Compound	Space group	Functional	Remark	Result
Ba1 Fe2 Se3	Pnma	DFT-LDA	in its own antiferromagnetic order	total spin moment 0.00 μB per formula unit
YZr3N4	R-3m	r2SCAN meta-GGA	-	magnetic moment per formula unit 0.00 μB
Hg1 Ni1 O6 Ti2	R-3	r2SCAN+U	the magnetic order is undecided	magnetic moment per formula unit 2.0 μB
Mn5 Ni2 Pt3	P4/mmm	AM05	another spin order may be lower	total spin moment per formula unit 21.27 μB
B1 Gd2 Rh6	P4/mmm	r2SCAN meta-GGA	-	net moment per formula unit 14.08 μB
C1b MnPtSn	-	r2SCAN meta-GGA	-	net moment per formula unit 3.95 μB
Cl6 Fe1 Fr2 Na1	Fm-3m	DFT (PBEsol)	another spin order may be lower	net magnetic moment 5.0 μB per formula unit
Ba3 Mg8 O32 P8 V1	P-3	r2SCAN0	the magnetic order is undecided	total spin moment 3.00 μB/formula unit
Mo1 O6 Sr2 W1	Fm-3m	LDA+U	another spin order may be lower	net moment 2.0 μB/formula unit
MoFeCoSi	F-43m	r2SCAN+rVV10	another spin order may be lower	total magnetic moment 2.83 μB/formula unit
Ir2Zn3	R-3m	r2SCAN meta-GGA	-	total magnetic moment per formula unit 0.00 μB
Ba3 Br3 P1	Cmmm	r2SCAN meta-GGA	-	total spin moment 0.00 μB/formula unit
Dy2 O3	R-3c	r2SCAN meta-GGA	4f moments left out	net moment 0.00 μB per formula unit
Co4 Cu3	I4/mmm	DFT (PBEsol)	another spin order may be lower	total magnetic moment 5.90 μB/formula unit
Fe1 La2 Mn1 O6	C2/m	r2SCAN+U	-	net moment 0.00 μB/formula unit
LaTe	P-6m2	r2SCAN meta-GGA	the magnetic order is undecided	total spin moment 0.89 μB/formula unit
B2 Co1 Fe4 Si1	I4/mcm	r2SCAN meta-GGA	-	net magnetic moment 10.13 μB per formula unit
Sc2Co3Cu4	Fmmm	r2SCAN meta-GGA	other calculations of this phase find no net moment	magnetic moment 3.37 μB/formula unit
HgMnSeTe	R-3m	rSCAN	another spin order may be lower	total magnetic moment 3.01 μB/formula unit
O1 Re1 Sc3	R-3c	r2SCAN meta-GGA	-	net magnetic moment 0.00 μB per formula unit
Te4 Y3	Pm-3m	r2SCAN+rVV10	-	magnetic moment per formula unit 0.00 μB
BaIn4Te	Cmcm	r2SCAN+rVV10	-	net magnetic moment 0.00 μB/formula unit
Ca6TiO8	Fm-3m	r2SCAN meta-GGA	-	magnetic moment 0.00 μB per formula unit
Cr2 Sb1 Te1	P-6m2	r2SCAN meta-GGA	another spin order may be lower	total spin moment per formula unit 7.02 μB